According to r2SCAN+rVV10, monoclinic Hg2RuF6 in C2/m, No. 12 has a D(EF) with spin-orbit interaction of 0.20 per eV per atom.